DFT results

[AMSET without the carriers' screening of phonons (r²SCAN's bands fitted to HSE06's, with spin-orbit coupling)] AlSiP in R3m: electron mobility at n = 10¹⁹ cm⁻³ and 600 K (AMSET) = 92 cm²/Vs